Simulation summary

At the r2SCAN meta-GGA level, chalcomenite (CuSeO<sub>3</sub>·2H<sub>2</sub>O) shows an energy above hull of 0.0 meV/atom, a cohesive energy of 3.66 eV/atom and a density of 3.37 g/cm³. Measurements on it find a density of 3.31 g/cm³ (orthorhombic, 298 K). According to r2SCAN meta-GGA, the zinc palladium oxide Zn<sub>2</sub>PdO<sub>4</sub> [Imma] has an energy above hull of 19 meV/atom, a cohesive energy of 3.79 eV/atom and a density of 6.50 g/cm³.